DFT results

Within r2SCAN+rVV10, Hg2WO4 [C2/c] (remark: without LO-TO splitting) is found to have an ω$_{max}$(Γ) of 908 1/cm. Within r2SCAN+D3(BJ), Br5 I1 Li2 Te1 [Cm] is found to have a wavenumber of the lowest-lying optical phonon at the Brillouin zone centre (negative if imaginary) of 59.44 1/cm. Within SevenNet-0 (machine-learned potential), SnInSeS [R3m] is found to have a wavenumber of the lowest-lying optical phonon at the Brillouin zone centre (negative if imaginary) of 27.15 1/cm. Within r²SCAN, CuAuSn [I4/mmm] is found to have an interband contribution to ε$_2$ at 0.5 eV of 54, an interband contribution to ε$_2$ at 0.75 eV of 59, an interband contribution to ε$_2$ at 1 eV of 59, an interband contribution to ε$_2$ at 1.25 eV of 48, an interband contribution to ε$_2$ at 1.5 eV of 33 and an interband contribution to ε$_2$ at 2 eV of 17. a-Al$_2$O$_3$–TiO$_2$ (44.9 mol% Al$_2$O$_3$, 55.1 mol% TiO$_2$) was studied in r2SCAN+rVV10 (remark: a learned potential made the glass; this method failed its lab check; its conductivities tend to be low), where its thermal conductivity at 300 K from Allen-Feldman theory equals 1.42 W/(m K) and its thermal diffusivity (300 K) equals 0.542 mm²/s. Ba2Ag(BO3)2 [C2/m] (at 300 K) was studied in r²SCAN, where its phononic part of the thermal conductivity equals 3.0 W/(m K), its lattice thermal conductivity κ$_{pure}$ of isotopically pure material equals 3.0 W/(m K), its lattice thermal conductivity of a polycrystal with 100 nm grains equals 2.3 W/(m K), its lattice thermal diffusivity (D$_{lat}$) equals 1.5 mm²/s, its isochoric heat capacity Cv equals 2.06 MJ/(m³ K) and its heat-capacity-weighted relative anharmonic linewidth (% of phonon frequency) equals 2.7. Within r²SCAN, Co1 Ir2 Mn1 [P4/mmm] is found to have an atomic volume of 13.3 Å³/atom. Within r²SCAN, Ag1 La1 Sc1 [P4/nmm] is found to have a shear modulus of elasticity of 17.1 GPa, a Young modulus of 46.5 GPa, a Poisson's coefficient ν of 0.36, a crystal density of 5.94 g cm⁻³, a bulk modulus B of 55.5 GPa and a universal anisotropy index A^U of 0.69. B1 Ca1 Eu1 O4 [Pnma] was studied in r²SCAN, where its energy above the convex hull equals 0.0 meV atom⁻¹, its atomization energy per atom equals 6.23 eV atom⁻¹ and its crystal density equals 4.73 g cm⁻³. Within r²SCAN, TiOsAl2 [F-43m] is found to have a unit cell dimension a of 6.123 angstrom, a crystal density of 8.450 g cm⁻³ and a mean NN distance of 2.651 angstrom. Within r2SCAN with HSE06 band edges, Li on Sr's site in SrZr4(AsO4)6 [R-3] is found to have a ZPL position for electron capture by a center of charge 0 of 4.87 eV, a reorganisation energy λ for electron capture by a centre of charge 0 of 1.64 eV, an average phonon energy ⟨ħω⟩ for electron trapping at a defect of charge 0 of 62 meV, a lower limit of the Huang-Rhys parameter for electron capture at q = 0 of 26.4, a classical barrier for electron capture by multiphonon emission at a center of charge 0 of 1.58 eV and a PL peak position for radiative electron capture by the 0 charge state of 3.23 eV. Within r²SCAN, the low-cristobalite GaPO$_4$(110) surface (terminated by GaO over O) is found to have a Ga surface-atom displacement along the outward normal, referenced to the slab center of -1.36 angstrom and an O surface-atom displacement along the outward normal, referenced to the slab center of -1.17 angstrom. Al$_2$O$_3$ with a Ru$_3$Mn overlayer was studied in r2SCAN with HSE06 band edges (remark: a learned potential made the glass; doubtful), where its hole Schottky barrier equals 3.90 eV. NbCo3S4 [P-43m] was studied in PBEsol+DMFT (remark: not the ground state), where its largest long-lived d-shell local moment in the paramagnetic state equals 1.283 Bohr magnetons and its maximum equal-time d-shell moment equals 1.796 Bohr magnetons. MgLaCuAu [R3m] (on the lattice of MgLaPtAu) was studied in HSE06, where its D(E) averaged from about 0.2 eV below to about 0.2 eV above E$_F$ equals 0.617 states/eV per atom and its ⟨v$_F$⟩ equals 5.596 10⁵ m/s. Ni9Si2Sb [P4/mmm] was studied in r²SCAN, where its magnetic moment per atom equals 0.00 Bohr magnetons per atom. The point defect V$_\text{Mg}$ in Mg1 O2 Zn1 [R$\bar{3}$m] was studied in HSE06, where its ε(+2/-1) − E$_v$ equals 0.57 eV, its E$_c$ − ε(+2/-1) equals 3.90 eV, its ε(-1/-2) − E$_v$ equals 0.78 eV and its E$_c$ − ε(-1/-2) equals 3.69 eV. La5 O1 Sn3 [P6$_3$/mcm] was studied in r²SCAN, where its orbital-resolved DOS at E$_F$ for La 5d (eV⁻¹ per La atom) equals 0.69, its orbital-resolved DOS at E$_F$ for La 4f (eV⁻¹ per La atom) equals 0.051, its orbital-resolved DOS at E$_F$ for Sn 5s (eV⁻¹ per Sn atom) equals 0.005, its orbital-resolved DOS at E$_F$ for Sn 5p (eV⁻¹ per Sn atom) equals 0.095 and its orbital-resolved DOS at E$_F$ for O 2p (eV⁻¹ per O atom) equals 0.029. Hole carriers in Sc1 Se2 Tl1 [R$\bar{3}$m] was studied in HSE06 + SOC, where its (PF/τ)_max (300 K) equals 2.6 ×10¹⁰ W/(m K² s), its (PF/τ)_max (600 K) equals 7.0 ×10¹⁰ W/(m K² s) and its (PF/τ)_max (900 K) equals 13 ×10¹⁰ W/(m K² s). Hg1 Mg3 O4 [Imm2] was studied in optPBE-vdW, where its hole eff. mass (directional harmonic avg.) equals 1.983 m₀. In1 S2 Y1 [R$\bar{3}$m] was studied in HSE06, where its theoretical E$_g$ equals 1.56 eV. Ce1 O2 Te1 Y1 [I4mm] was studied in r²SCAN, where its energy above the convex hull equals 13 meV atom⁻¹, its atomization energy per atom equals 6.43 eV atom⁻¹, its crystal density equals 6.34 g cm⁻³ and its formation enthalpy with spin-orbit coupling equals -3.217 eV atom⁻¹. Within r2SCAN shifted to the HSE06 gap, Ac2 Al1 Ga1 O6 [Fm$\bar{3}$m] is found to have a lowest photon energy with direct absorption coefficient α$_{dir}$ ≥ 10 μm⁻¹ of 6.99 eV, a direct optical absorption coefficient α at λ = 589 nm of 0.00 per μm and a η$_{max}$ of an ideal 0.5 μm thick solar cell (direct transitions only) of 0.0 %. P63/mmc MoS2(0001) on R-3c InF3(01-12) was studied in r2SCAN+rVV10 with HSE06 band edges, where its valence band step from the substrate to the film equals 4.74 eV and its conduction band step from the substrate to the film equals -0.248 eV. Within r²SCAN, Bi1 S2 Sc1 [R$\bar{3}$m] is found to have a Bi 6s electron count per atom (filled states) of 2.0, a Bi 6s-band center vs. E$_F$ (occupied states) of -10.91 eV, a Bi 6p electron count per atom (filled states) of 2.7, a Bi 6p-band center vs. E$_F$ (occupied states) of -2.89 eV, a Sc 3d electron count per atom (filled states) of 1.6 and a S 3p electron count per atom (filled states) of 4.8. Within PET-OMat-S (machine-learned potential), As1 La2 P1 Pd4 Sb2 [P$\bar{4}$m2] (1 + 1 superlattice) is found to have a Debye temperature derived from elastic moduli of 219.4 K. Within r²SCAN, CeMgTl [P-62m] is found to have an orbital-resolved DOS at E$_F$ for Ce 5d (eV⁻¹ per Ce atom) of 0.081, an orbital-resolved DOS at E$_F$ for Ce 4f (eV⁻¹ per Ce atom) of 0.045, an orbital-resolved DOS at E$_F$ for Tl 6s (eV⁻¹ per Tl atom) of 0.00 and an orbital-resolved DOS at E$_F$ for Tl 6p (eV⁻¹ per Tl atom) of 0.053. Within r²SCAN, LiAlS2 [I-42d] is found to have an energy cost of the most favourable interchange of two atoms of different species of 1.88 eV. Within r2SCAN with HSE06 band edges, Bi vacancy in ZrCoBi [F-43m] (in the growth that favours it most) is found to have a formation energy with the Fermi level at midgap of 4.57 eV. Bi1 Ge1 O5 Sb1 [Cm] (+2.4% uniaxial strain along [001]) was studied in r²SCAN, where its atomic volume equals 14.8 Å³/atom. Co1 Pd1 V1 [C2/m] was studied in r²SCAN, where its formation energy equals -0.16 eV atom⁻¹. beta-BaZn$_2$As$_2$ was studied in HSE06 + SOC, where its undoped Seebeck coefficient at 300 K equals -21 uV/K, its undoped Seebeck coefficient at 600 K equals -49 uV/K and its undoped Seebeck coefficient at 900 K equals -58 uV/K.